DFT results

TcTiO₄ in P2₁/c by DFT (r2SCAN) → largest altermagnetic band splitting 0.26 eV, average AM spin splitting 0.056 eV, energy of the lowest non-altermagnetic order relative to the lowest altermagnetic order -0.3 meV per magnetic atom